Task: estimate the r²SCAN result for tetragonal La2Pt4ZnSi3 in P-4m2.
Answer: elastic constant C11 223 GPa, elastic constant C12 84.6 GPa, elastic constant C13 125 GPa, elastic constant C33 210 GPa, elastic constant C44 61.3 GPa and elastic constant C66 10.6 GPa

Q: What does r²SCAN give for Sc2Ga2Al3 in C2/m?
A: The elastic constant C44 is 82.1 GPa, the elastic constant C55 is 55.8 GPa, the elastic constant C66 is 62.7 GPa, the elastic constant C15 is 3.1 GPa, the elastic constant C25 is 0.0 GPa and the elastic constant C35 is -2.2 GPa.

Task: estimate the r²SCAN result for Nd2Zn5Pb in Cmcm.
Answer: elastic constant C44 34.0 GPa, elastic constant C55 59.3 GPa and elastic constant C66 42.7 GPa

Q: What does r2SCAN+U give for Ag2MnF6 in P-3?
A: The elastic constant C15 is 11.3 GPa.